{"compound": "LaSbSiO₆", "space_group": "P312", "method": "r2SCAN, Reuss's bound at 300 K", "Reuss bulk modulus at 300 K by r2SCAN [GPa]": 156.1}